According to LDA, GaTlCdSe$_{2}$Te$_{2}$ in C2 (using the CdInGaSe$_{2}$Te$_{2}$ cell parameters) has a calculated lowest direct bandgap of 0.359 eV.
At the r²SCAN level, In$_{2}$ZnPt$_{2}$PdTi$_{3}$ in Amm2 shows a density of states at the Fermi level of 0.29 per eV per atom.
According to r2SCAN+rVV10, C4H5EuN2O7S in P2_1/c has a spin polarization of the current of 28 %.
According to r2SCAN+rVV10, monolayer GaS on Pd(110) has an energy per unit area to separate the interface into unrelaxed slabs of 1.28 J/m², an interfacial separation d$_{int}$ of 2.07 angstrom and a work function Φ of the contact of 4.77 eV.
According to HSE06 + spin-orbit coupling, holes in MgAsS3 in C2/m has a max. power factor/τ (T = 300 K) of 28 ×10¹⁰ W/(m K² s), a max. power factor/τ (T = 600 K) of 43 ×10¹⁰ W/(m K² s) and a max. power factor/τ (T = 900 K) of 47 ×10¹⁰ W/(m K² s).
According to r²SCAN, Cu$_{20}$Ge$_{3}$Si$_{3}$ in R3m has a ΔE$_{f}$ of 0.02 eV per atom.
At the r²SCAN level, Sc6Pd5Pt in Immm shows a NN Sc–Pt separation of 2.83 angstrom and a NN Sc–Pd separation of 2.84 angstrom.
According to r²SCAN, lanthanum ruthenium silicide (La$_{3}$Ru$_{2}$Si$_{4}$) in C2/m has an avg. Bader charge (La) of 1.41 e, an avg. Bader charge (Ru) of -1.18 e and an avg. Bader charge (Si) of -0.47 e.
According to SCAN, inverse Heusler GaFeTi$_{2}$ (+2.4% strain along the [111] axis, no transverse cell relaxation) has a calculated energy gap of 0.00 eV.
According to r²SCAN, SrCaGaAl intermetallic in Amm2 has a V$_{zz}$ at the Sr nucleus of -1.30 ×10²¹ V/m², an EFG asymmetry parameter η at the Sr site of 0.98, a size of the Sr NMR quadrupolar coupling C$_{Q}$ of 9.56 MHz, a highest NQR transition frequency for Sr of 1.46 MHz, a V$_{zz}$ at the Ca nucleus of 0.30 ×10²¹ V/m² and an EFG asymmetry parameter η at the Ca site of 0.56.
At the r2SCAN+rVV10 level, thallium thulium protactinium selenide (Tl$_{2}$Tm$_{2}$PaSe$_{6}$) in C2/m (remark: 4f levels left out) shows a convex hull distance ΔE$_{hull}$ of 24 meV per atom, a calculated density of 7.17 g/cm^3, a net non-4f magnetic moment of 1 μB per formula unit and a formation energy with SOC of -1.549 eV per atom.
According to r²SCAN, Pd$_{4}$In intermetallic in C2/m (remark: elastically unstable) has a calculated density of 11.3 g/cm^3.